Computed values

1. MoZn2Al (P4/mmm, #123), shear strain of +4.5% between the [100] and [001] directions: PBEsol+DMFT Sommerfeld constant 7.832 mJ/(mol K²)
2. Cu2GaTiS4 (I-4): PBEsol+DMFT Sommerfeld constant 34.800 mJ/(mol K²)
3. Rh5Si2B (Pbam, #55): r²SCAN E_hull 48 meV per atom, cohesive energy (E_coh) 5.96 eV/atom, total density of states (TDOS) at EF 0.38 per eV per atom, bare Sommerfeld coefficient 7.20 mJ/(mol K²), volumetric mass density 9.64 g/cm3
4. Y2VPO8 (I-4m2, #119): r²SCAN mean linear thermal expansivity at 300 K 4.104 ×10⁻⁶ K⁻¹, α⊥c(300 K) 3.272 ×10⁻⁶ K⁻¹, c-axis coefficient of thermal expansion (CTE) at 300 K 5.768 ×10⁻⁶ K⁻¹, average Grüneisen parameter at 300 K 0.751, constant-pressure heat capacity at 300 K 210.0 J/(mol K), entropy at 298.15 K 205.8 J/(mol K)
5. melt-quenched amorphous SnO2-Ga2O3-Al2O3 (13.1 mol% Ga2O3 and 11.9 mol% Al2O3, balance SnO2): r²SCAN+rVV10 (remark: a learned potential made the glass) vibrational entropy S_vib at 300 K 2.18 k_B per atom, ZPE 73.4 meV per atom
6. K2LiCdCl5 (Cmc21, #36): r²SCAN+rVV10 isochoric molar heat capacity at 50 K 81.0 J/(mol K), isochoric molar heat capacity at 100 K 153.0 J/(mol K), isochoric molar heat capacity at 200 K 198.9 J/(mol K), isochoric molar heat capacity at 298 K 211.5 J/(mol K), isochoric molar heat capacity at 600 K 221.4 J/(mol K), isochoric molar heat capacity at 1000 K 223.2 J/(mol K)
7. MnPdGe (P-62m, #189): r²SCAN vibrational entropy S_vib at T = 50 K 14.1 J/(mol K), vibrational entropy S_vib at T = 100 K 41.4 J/(mol K), vibrational entropy S_vib at T = 200 K 83.4 J/(mol K), vibrational entropy S_vib at T = 298 K 111.3 J/(mol K), vibrational entropy S_vib at T = 600 K 162.3 J/(mol K), vibrational entropy S_vib at T = 1000 K 200.1 J/(mol K)
8. LaTi(PO4)2 (C2, #5): r²SCAN+U isochoric molar heat capacity at 50 K 31 J/(mol K), isochoric molar heat capacity at 100 K 83 J/(mol K), isochoric molar heat capacity at 200 K 155 J/(mol K), isochoric molar heat capacity at 298 K 198 J/(mol K), isochoric molar heat capacity at 600 K 259 J/(mol K), isochoric molar heat capacity at 1000 K 283 J/(mol K)